LaSc2Si3 in #123 by rMS-RPBEl => conventional cell volume (6 atoms) 121.8 Å³
GdAg2 in #139 by RPBE => conventional cell volume 140.1 Å³, number of formula units Z 2
LiMg2Zr in #123 by r2SCAN => conventional cell volume (Z = 1) 85.96 Å³
Ca2Pt2In in Immm by r²SCAN+SOC => conventional cell volume (Z = 2) 224.8 Å³
EuBi3O4Cl3 in #107 by r²SCAN+rVV10 => conventional cell volume 408.8 Å³, number of atoms in the cell 22, volume per atom 18.58 Å³
MgZnGa2S5 in #156 by HSE06 => conventional cell volume 191.3 Å³, number of formula units Z 1, volume per atom 21.26 Å³
Lu2Sn2O7 in Fd-3m by r2SCAN => conventional cell volume 1093 Å³, number of formula units Z 8
Zr2CN in #164 by MACE-MPA-0 (machine-learned potential) => conventional cell volume 152.7 Å³, number of atoms in the cell 12
ScZrC in #166 by r2SCAN => conventional cell volume (hexagonal axes, Z = 24) 1256 Å³, volume per atom 17.44 Å³
Ag3Sn in #139 by PET-MAD-S 1.6 (machine-learned potential) => conventional cell volume 151.9 Å³, number of formula units Z 2
ZnGdPtGe2 in #119 by r2SCAN => conventional cell volume 181.7 Å³, number of formula units Z 2, volume per atom 18.17 Å³
Mo9Ge in P4/nmm by r2SCAN => conventional cell volume 310.6 Å³, number of atoms in the cell 20
ordered NiSn0.75Si0.25 in #6 by r2SCAN => conventional cell volume 124.5 Å³, number of atoms in the cell 8
Rb4RuO4 in #12 by PBEsol => conventional cell volume 374.7 Å³, number of formula units Z 2
Rb2TaO3F in I4mm by HSEsol => conventional cell volume 225.4 Å³, number of atoms in the cell 14
Cu in #139 by PBEsol => conventional cell volume 23.01 Å³, number of atoms in the cell 2